Calculated properties

r2SCAN meta-GGA predicts that tetragonal NbCuGe (space group P4/nmm) has a mean Nb Bader volume of 15.5 Å^3, a mean Cu Bader volume of 11.9 Å^3 and a mean Ge Bader volume of 16.8 Å^3.